Computed values

compound & space group & theory & result \\
\hline
Cu1 Ti4 Zn5 & P4/mmm & r2SCAN meta-GGA & total spin moment 0.09 μB/formula unit \\
Mg1 Ti2 Tl1 & P4/mmm & r2SCAN meta-GGA & magnetic moment per formula unit 0.00 μB \\